[DFT (r2SCAN)] Mn2PbAl (P4/mmm) (remark: doubtful: the cells may differ in a second way, such as a distortion that only some of them made, so their differences needn't come from the stated change; another spin order may be lower): net magnetisation = 7.67 μB per formula unit
[r²SCAN+rVV10] RuInAs2 (P3m1): total spin moment per formula unit = 0.00 μB
[DFT (r2SCAN)] Li3Ga3As4O12 (P2_12_12): total spin moment per formula unit = 0.00 μB
[DFT (r2SCAN)] BaCdTe2 (Pnma): magnetic moment = 0.00 μB/formula unit